First-principles data

Ca2Ga2Si (C2/m); r²SCAN; unscreened plasma energy of the conduction electrons: 2.97 eV; minimum unscreened ħω_p over polarizations: 1.38 eV; lowest plasmon frequency: 12.93 eV; solar absorptance of an opaque sample: 52 %; T_lum (film thickness 10 nm): 25 %; hyperbolic window width: 0.10 eV
Y6PtAu5 (Immm); r²SCAN; unscreened plasma energy of the conduction electrons: 4.97 eV; minimum unscreened ħω_p over polarizations: 4.78 eV; lowest plasmon frequency: 12.04 eV; LSPR quality factor −ε′/ε″ (λ = 633 nm): 0.63; solar absorptance of an opaque sample: 37 %; T_lum (film thickness 10 nm): 56 %
Bi3Te4 (Cmmm); r2SCAN+rVV10; unscreened plasma energy of the conduction electrons: 5.29 eV; minimum unscreened ħω_p over polarizations: 5.03 eV; lowest plasmon frequency: 1.01 eV; above-plasmon transparency window width: 0.00 eV; LSPR quality factor −ε′/ε″ (λ = 633 nm): 0.17; solar absorptance of an opaque sample: 37 %
Y4RuAu3 (P4/mmm); r²SCAN; unscreened plasma energy of the conduction electrons: 4.86 eV; minimum unscreened ħω_p over polarizations: 4.76 eV; lowest plasmon frequency: 12.11 eV; LSPR quality factor −ε′/ε″ (λ = 633 nm): 0.22; solar absorptance of an opaque sample: 40 %; T_lum (film thickness 10 nm): 39 %